Ba3 O9 Sn1 Zr2 in P-3m1, No. 164 was studied in rigid-ion Morse (force field), where its conventional cell volume equals 217.9 Å³ and its number of atoms in the cell equals 15.
Within PBEsol, Pb2ScTaO6 (lead scandium tantalum oxide) in P4/mmm, No. 123 is found to have a conventional cell volume (10 atoms) of 133.2 Å³.
HfSiS4 in I41/amd was studied in r²SCAN, where its conventional cell volume equals 497.8 Å³ and its number of atoms in the cell equals 24.
Within MACE-MPA-0 (machine-learned potential), Nb5 Pb1 in Cmmm, No. 65 is found to have a conventional cell volume (Z = 2) of 228.6 Å³.
Cu1 In1 Pt2 in I4/mmm, No. 139 was studied in PET-OMat-S (machine-learned potential), where its conventional cell volume (8 atoms) equals 126.6 Å³.
Within r²SCAN, beta-LiRhO2 is found to have a conventional cell volume (Z = 16) of 609.9 Å³.
Within r2SCAN+SOC, Ga1 Pd1 Zr1 in P-6m2, No. 187 is found to have a conventional cell volume of 51.73 Å³, a number of formula units Z of 1 and a volume per atom of 17.24 Å³.
ZrSiSe in P4/nmm was studied in PBE, where its conventional cell volume (6 atoms) equals 112.0 Å³.
Within EAM (force field), L12 Fe3Pt in Pm-3m, No. 221 is found to have a conventional cell volume of 47.73 Å³, a number of formula units Z of 1 and a volume per atom of 11.93 Å³.
Mo1 P4 Ta2 W1 in Pmm2, No. 25 was studied in r²SCAN, where its conventional cell volume equals 120.8 Å³ and its number of formula units Z equals 1.
Y2Mg7S10 in P-1 was studied in PBE, where its conventional cell volume (Z = 1) equals 379.1 Å³.
Nb1 Ni2 P16 Sc1 in P312, No. 149 was studied in r²SCAN, where its conventional cell volume (Z = 1) equals 315.2 Å³.
Within SCAN, Mg1 S1 Se1 Zn1 in R3m, No. 160 is found to have a conventional cell volume (hexagonal axes) of 270.2 Å³ and a number of formula units Z of 3.
TaNbWMo in F-43m was studied in r²SCAN, where its conventional cell volume equals 267.7 Å³, its number of formula units Z equals 4 and its volume per atom equals 16.73 Å³.
Within PBE+U, Bi1 Co2 Li1 O4 in P4/nmm, No. 129 is found to have a conventional cell volume of 215.2 Å³, a number of atoms in the cell of 16 and a volume per atom of 13.45 Å³.
Ga2ZrF6 in C2/m was studied in r2SCAN+rVV10, where its conventional cell volume equals 308.5 Å³ and its number of atoms in the cell equals 18.
Ni1 Os1 W1 in Ama2, No. 40 was studied in r²SCAN, where its conventional cell volume (Z = 4) equals 162.0 Å³.
Within r²SCAN, Ag2 K1 P1 S4 in I-42m, No. 121 is found to have a conventional cell volume (Z = 2) of 362.7 Å³.
Within r2SCAN+D3(BJ), In4 S1 Se3 in Cm, No. 8 is found to have a conventional cell volume of 460.4 Å³, a number of formula units Z of 2 and a volume per atom of 28.77 Å³.
Au4 Ba1 Sr5 in C2/m, No. 12 was studied in r²SCAN, where its conventional cell volume (20 atoms) equals 685.8 Å³.
Within AM05, C3 Hf1 Mo2 in P-3m1, No. 164 is found to have a conventional cell volume (Z = 1) of 64.00 Å³.
Cr2 Na3 O6 Sb1 in C2/m, No. 12 was studied in PBE+U, where its conventional cell volume (Z = 2) equals 294.2 Å³ and its volume per atom equals 12.26 Å³.
Within r²SCAN, LaIrGe2 in Cmcm is found to have a conventional cell volume of 333.8 Å³ and a number of formula units Z of 4.
Within MACE-MPA-0 (machine-learned potential), Ga3 N1 P1 Sb1 in P3m1, No. 156 is found to have a conventional cell volume of 121.0 Å³ and a number of atoms in the cell of 6.